Computed values

rhombohedral NiMn2VO6 (nickel manganese vanadium oxide) (R-3) by r2SCAN+rVV10 -> formation energy -2.11 eV/atom